Simulation summary

V<sub>5</sub>Ge (Cmmm) by r2SCAN → volume of the conventional unit cell 159.9 Å³, number of formula units Z 2, volume per atom 13.32 Å³
Ag<sub>2</sub>HgSn (F-43m) by PBEsol → volume of the unit cell 323.6 Å³, number of atoms in the cell 16
C-type lutetium pyrosilicate by PBE → volume of the conventional unit cell (Z = 2) 284.9 Å³
Sc<sub>2</sub>Au<sub>6</sub>Zn (P4<sub>2</sub>/mnm) by r2SCAN → unit-cell volume (Z = 2) 317.2 Å³, volume per atom 17.62 Å³
Ba<sub>2</sub>PdH<sub>6</sub> (Cmce) by r2SCAN → unit cell volume 518.8 Å³, number of atoms in the cell 36, volume per atom 14.41 Å³
Cu<sub>2</sub>Ni<sub>2</sub>O<sub>5</sub> (Pna2<sub>1</sub>) by r2SCAN+U → unit cell volume (36 atoms) 356.8 Å³
Ba3ZnO4 (Cmmm) by PBEsol → conventional cell volume 300.6 Å³, number of atoms in the cell 16
Sc3CuRh2Ga3 (P-62m) by r2SCAN → unit cell volume (9 atoms) 147.3 Å³
EuPtSi (P213) by r2SCAN → volume of the conventional unit cell 264.6 Å³, number of formula units Z 4, volume per atom 22.05 Å³
HfCu<sub>4</sub>Zn<sub>4</sub> (I4/mmm) by PET-OMat-S (machine-learned potential) (remark: doubtful: it relaxed to a cell whose proportions differ from the given one's by over 8%) → unit cell volume (Z = 2) 255.7 Å³
NaCrSe2 (P-3m1) by LDA → unit-cell volume 77.72 Å³, number of atoms in the cell 4, volume per atom 19.43 Å³
C<sub>14</sub>H<sub>16</sub>Cl<sub>2</sub>N<sub>2</sub>O<sub>6</sub> (P-1) by r2SCAN+D3(BJ) → volume of the unit cell 376.7 Å³, number of formula units Z 1
rhombohedral Au1 F2 H2 Sc1 (R3m) by vdW-DF-cx → unit cell volume (hexagonal axes, Z = 3) 234.7 Å³, volume per atom 13.04 Å³
Au<sub>5</sub>Ag<sub>6</sub>In<sub>3</sub> (P3m1) by PBEsol → conventional cell volume (Z = 1) 251.9 Å³
Fe<sub>2</sub>Co<sub>5</sub>Ni<sub>2</sub>Si (P4/mmm) by PET-OMat-S (machine-learned potential) → unit cell volume 109.9 Å³, number of formula units Z 1, volume per atom 10.99 Å³
Ba<sub>2</sub>SrSnO (P4/mmm) by MS-B86bl → volume of the unit cell 158.3 Å³, number of formula units Z 1, volume per atom 31.66 Å³
Re<sub>2</sub>OsC (P6<sub>3</sub>/mmc) by PBEsol → unit cell volume (Z = 2) 96.96 Å³, volume per atom 12.12 Å³
PtSe<sub>2</sub> (platinum diselenide) (P-3m1) by PBE (remark: it relaxed far from the starting structure) → volume of the unit cell (3 atoms) 79.59 Å³
HgZnS<sub>2</sub> (R3m) by PBE+D3(BJ)+U → unit cell volume (hexagonal axes) 266.9 Å³, number of atoms in the cell 12
Sr<sub>2</sub>NbSnO<sub>6</sub> (P4/m) by MACE-MPA-0 (machine-learned potential) → volume of the conventional unit cell (Z = 1) 137.6 Å³, volume per atom 13.76 Å³
C15 ZrCo2 (Fd-3m) by WC → unit-cell volume 317.2 Å³, number of atoms in the cell 24, volume per atom 13.22 Å³
gamma-magnesium orthogermanate by PET-MAD-S 1.6+D3(BJ) (machine-learned potential) → cell volume V (56 atoms) 555.0 Å³
Ni2SiO4 (Pnma) by r2SCAN+U → volume of the conventional unit cell 284.2 Å³, number of formula units Z 4
TiSiO<sub>4</sub> (titanium orthosilicate) (P2) by PBE+U → volume of the unit cell (Z = 3) 301.5 Å³, volume per atom 16.75 Å³
hexagonal lithium zinc antimonide (P6<sub>3</sub>mc) by r2SCAN+rVV10 → unit cell volume (Z = 2) 119.7 Å³
cochromite (cobalt chromite) by r2SCANh → cell volume (56 atoms) 574.6 Å³, volume per atom 10.26 Å³
TiZn<sub>2</sub>Si (P4/mmm) by r2SCAN → conventional cell volume 56.07 Å³, number of formula units Z 1
LiAlCl<sub>4</sub> (lithium tetrachloroaluminate) (P2<sub>1</sub>/c) by r2SCAN → unit cell volume (Z = 4) 591.6 Å³
LiZr<sub>3</sub>C<sub>2</sub>O<sub>2</sub> (R-3m) by r2SCAN → unit cell volume (hexagonal axes) 288.5 Å³, number of atoms in the cell 24
Mo<sub>4</sub>CoGaS<sub>8</sub> (F-43m) by PBEsol → cell volume V (Z = 4) 942.6 Å³
In<sub>2</sub>GaN<sub>3</sub> (P3m1) by LDA → volume of the conventional unit cell (6 atoms) 82.58 Å³
GaAl<sub>2</sub>B<sub>2</sub>Sb<sub>5</sub> (R3m) by HSE06 → unit cell volume (hexagonal axes) 734.6 Å³, number of atoms in the cell 30